First-principles data

crystal & symmetry & method & result \\
\hline
C15 YRh2 & - & r²SCAN & volume of the unit cell (24 atoms) 421.7 Å³ \\
La2SbSe & Fd-3m & r²SCAN & cell volume V (64 atoms) 2034 Å³ \\